* Ta$_{2}$O$_{5}$ in Cmmm, no. 65, at 3 GPa: PET-OMAD-S (machine-learned potential) minimum optical phonon frequency ω$_{min}$ at the Γ point (imaginary modes negative) 23.88 cm^-1, mean coefficient of linear thermal expansion at room temperature -1.880 ×10⁻⁶ K⁻¹, Grüneisen constant γ at room temperature -0.568, constant-pressure heat capacity (Cp) at room temperature 133.00 J/(mol K), entropy S at T = 298.15 K 145.67 J/(mol K) [experiment: Ta2O5 (phase not stated) at ambient pressure: linear thermal expansion coefficient 0.8 10⁻⁶/K (273 to 673 K, read from graph), heat capacity 135 J/(mol K) (300 K, crystalline material), standard entropy 34.2 cal/(mol K) (298 K)]
* TlK$_{2}$S$_{2}$ in Cmc2$_{1}$, no. 36: r²SCAN+rVV10 energy above the convex hull 61 meV/atom, energy of cohesion 3.02 eV/atom, total density of states (TDOS) at E$_{F}$ 0.13 per eV per atom, unrenormalised electronic heat capacity coefficient 1.50 mJ/(mol K²), mass density 3.95 g/cm3, DFT+SOC formation energy -0.937 eV/atom
* FeCu$_{4}$La$_{4}$BaO$_{13}$ in P4/m, no. 83: r²SCAN+U energy above the convex hull 0.0 meV/atom, total density of states (TDOS) at E$_{F}$ 0.19 per eV per atom, unrenormalised electronic heat capacity coefficient 10.3 mJ/(mol K²), mass density 6.94 g/cm3
* Mo$_{8}$WTa$_{3}$ in Immm, no. 71: r2SCAN meta-GGA energy above the convex hull 0.0 meV/atom, energy of cohesion 6.55 eV/atom, total density of states (TDOS) at E$_{F}$ 0.44 per eV per atom, unrenormalised electronic heat capacity coefficient 12.4 mJ/(mol K²), mass density 12.8 g/cm3, DFT+SOC formation energy -0.146 eV/atom